With HSE06, we obtain for Ca3In2Sn (Cmmm) a cell volume V (12 atoms) of 345.2 Å³.

With r2SCAN, we obtain for CuFeSb (P4/nmm) a cell volume (Z = 2) of 95.62 Å³.

Calculations on SrAl2HfO6 (P4/mmm) with r2SCAN+rVV10 yield a volume of the unit cell (10 atoms) of 98.85 Å³.

With PBEsol, we obtain for Ti3C (P-3m1) a volume of the conventional unit cell (Z = 2) of 111.1 Å³.

Calculations on Mg4PtF12 (P21212) with r2SCAN yield a conventional cell volume (34 atoms) of 404.9 Å³ and a volume per atom of 11.91 Å³.

Calculations on ZrSnO4 (I4_1/a) with MACE-MPA-0 (machine-learned potential) yield a unit-cell volume of 286.5 Å³ and a number of formula units Z of 4.

With PBE, we obtain for Sc3InN4 (C2/m) a volume of the unit cell (16 atoms) of 190.6 Å³ and a volume per atom of 11.92 Å³.

With SevenNet-l3i5 (machine-learned potential), we obtain for Sr2GeCrO6 (P-3m1) a volume of the conventional unit cell (Z = 1) of 130.6 Å³.

With PBE, we obtain for Al2CS (R3m) a unit cell volume (hexagonal axes, 12 atoms) of 190.6 Å³.

Calculations on LiFeGe2O6 (C2/c) with r2SCAN+U yield a volume of the unit cell (Z = 4) of 436.0 Å³.

Calculations on ZnAl2O4 spinel with PBE yield a cell volume (Z = 8) of 545.4 Å³.

Calculations on Sr2LiAgIn4Si2 (Amm2) with r2SCAN+SOC yield a volume of the unit cell (Z = 2) of 481.1 Å³.

With PBEsol, we obtain for Cu2ZnSnSTe3 (P1) a unit cell volume (Z = 1) of 205.0 Å³.

With MACE-MPA-0 (machine-learned potential), we obtain for In2Se (P-3m1) a volume of the conventional unit cell (Z = 1) of 85.84 Å³ and a volume per atom of 28.61 Å³.

Calculations on Co2AlF9 (C2) with PBE+U yield a volume of the unit cell of 321.4 Å³ and a number of atoms in the cell of 24.

With r2SCAN+rVV10, we obtain for Ag3PS4 (Pmn2_1) a volume of the conventional unit cell of 333.9 Å³ and a number of atoms in the cell of 16.

With PET-OMat-S (machine-learned potential), we obtain for cubic CuRh2O4 a cell volume (56 atoms) of 631.2 Å³ and a volume per atom of 11.27 Å³.

With rev-vdW-DF2, we obtain for HgPt3Al8 (Pm-3m) a volume of the conventional unit cell of 218.8 Å³ and a number of formula units Z of 1.

With EAM (force field), we obtain for Ta3Mo5 (R32) a unit cell volume (hexagonal axes) of 411.3 Å³ and a number of formula units Z of 3.

Calculations on LiAlCr4O6 (C222) with r2SCAN+U yield a cell volume V of 267.1 Å³, a number of formula units Z of 2 and a volume per atom of 11.13 Å³.

Calculations on Ba4Bi2O9 (P6_3/mmc) with r2SCAN yield a volume of the conventional unit cell (30 atoms) of 566.4 Å³ and a volume per atom of 18.88 Å³.

Calculations on HgZn2S3 (P6_1) with r2SCAN+rVV10 yield a cell volume of 763.2 Å³ and a number of atoms in the cell of 36.

With r2SCAN, we obtain for MnFeGaSe4 (I-4) a conventional cell volume (14 atoms) of 345.8 Å³.

Calculations on FeNi3 (I4/mmm) with r2SCAN yield a volume of the conventional unit cell (Z = 4) of 173.5 Å³ and a volume per atom of 10.84 Å³.